Simulation summary

Compound; Space group; Functional; Result
Pb2HgSn3S6; C2/m, No. 12; HSEsol; "unit cell volume 589.5 Å³; number of atoms in the cell 24"
Ir2Rh3Pt2; C2/m, No. 12; LDA; "unit cell volume 193.6 Å³; number of formula units Z 2"
ScNb3C4; P4/mmm, No. 123; r²SCAN+rVV10; "unit cell volume 91.12 Å³; number of atoms in the cell 8"
Cd4ZnHgS6; Cm; PBEsol; "unit cell volume (24 atoms) 573.2 Å³; volume per atom 23.88 Å³"
face-centered cubic Ti; -; PBE; "unit cell volume 69.64 Å³; number of atoms in the cell 4"
RbIBr2; R-3m; r²SCAN; "unit cell volume (hexagonal axes) 656.3 Å³; number of atoms in the cell 12; volume per atom 54.69 Å³"
LaGa2; P6/mmm, No. 191; r²SCAN+rVV10; "unit cell volume 70.86 Å³; number of atoms in the cell 3"
α-Sn; Fd-3m; PET-OMAD-S (machine-learned potential); unit cell volume (8 atoms) 278.3 Å³
rocksalt LaTe; -; HSEsol; "unit cell volume 261.7 Å³; number of formula units Z 4"
LaNiBe3; I4mm, No. 107; PBE; "unit cell volume (10 atoms) 145.4 Å³; volume per atom 14.54 Å³"
Y2Cu3Al2; C2/m, No. 12; HSE06; "unit cell volume (Z = 2) 261.0 Å³; volume per atom 18.65 Å³"
L12 LaTl3; Pm-3m; PBEsol; unit cell volume (Z = 1) 111.5 Å³
La3AlO; Pm-3m, No. 221; SevenNet-l3i5 (machine-learned potential); unit cell volume (5 atoms) 127.8 Å³
ordered ZnS0.5Se0.5; P3m1, No. 156; PBEsol; unit cell volume (12 atoms) 249.8 Å³
BiSbTe3; R3m, No. 160; rVV10; "unit cell volume (hexagonal axes) 526.9 Å³; number of atoms in the cell 15"
W2Mo2S7Se; Pm, No. 6; PBE+D3(BJ); "unit cell volume 211.6 Å³; number of formula units Z 1"
CsFeTlF6; Imma, No. 74; PBE+U; "unit cell volume (Z = 4) 695.2 Å³; volume per atom 19.31 Å³"
ordered Bi2S1.5Se1.5; Pmc2_1, No. 26; PBEsol; "unit cell volume 514.6 Å³; number of atoms in the cell 20"
Nowotny–Juza LiZnAs; -; BLYP; "unit cell volume (Z = 4) 225.6 Å³; volume per atom 18.80 Å³"
In2GaAlN4; P3m1, No. 156; SevenNet-l3i5 (machine-learned potential); "unit cell volume 108.7 Å³; number of formula units Z 1; volume per atom 13.59 Å³"
ZnIn6Sn; C2/m, No. 12; r²SCAN; "unit cell volume 407.5 Å³; number of formula units Z 2; volume per atom 25.47 Å³"
HfNbAlC; P-6m2, No. 187; r²SCAN; "unit cell volume 247.8 Å³; number of formula units Z 4"
ZnSi2O5; Cmcm, No. 63; PBEsol; "unit cell volume 308.5 Å³; number of formula units Z 4; volume per atom 9.640 Å³"
ZnGeH6; R-3, No. 148; r²SCAN+D3(BJ); "unit cell volume (hexagonal axes) 240.1 Å³; number of atoms in the cell 24; volume per atom 10.00 Å³"
Sr3TeO6; P2_1/c, No. 14; r²SCAN; "unit cell volume (Z = 2) 298.0 Å³; volume per atom 14.90 Å³"
Pb3ZrTi2O9; Pm, No. 6; PBE; "unit cell volume 215.8 Å³; number of formula units Z 1"
rock-salt CaO; Fm-3m; LDA; "unit cell volume 105.1 Å³; number of atoms in the cell 8"
LiFeS2; P1, No. 1; r²SCAN; "unit cell volume 394.4 Å³; number of formula units Z 5; volume per atom 19.72 Å³"
Hf2RePt; P4/mmm, No. 123; r²SCAN; "unit cell volume 70.82 Å³; number of formula units Z 1"
Cu3NbTe2S2; Cmm2; r²SCAN+rVV10; "unit cell volume 365.9 Å³; number of atoms in the cell 16"
SnC; P3m1, No. 156; PBEsol; "unit cell volume (6 atoms) 97.77 Å³; volume per atom 16.30 Å³"
AlVO4; Pnnm, No. 58; r²SCAN; "unit cell volume 431.3 Å³; number of formula units Z 4; volume per atom 17.97 Å³"